DFT results

compound	space group	system	method	remark	M_tot (q = +7) [μB]
monoclinic HfO2	P2_1/c, #14	S_O–In_Hf pair	HSE06	In_Hf–S_O(+7) may not be converged; a level of In_Hf–S_O may be missing	0